crystal  space group  system  method  work of adhesion at the interface with MgO(001) by machine-learned force field (MLFF-optimised geometry, not DFT-optimised) [J m⁻²]  wetting ratio with MgO(001) from a machine-learned potential (structure relaxed with that potential, not with DFT)  MgO(001) interface energy from a machine-learned interatomic potential (geometry optimised with that potential, not with DFT) [J m⁻²]
Sc2Hf4Al3  P6_3/mcm  partner: MgO(001), face: (1 0 0)  a learned potential, on a structure that it relaxed and DFT didn't  0.72  0.20  2.22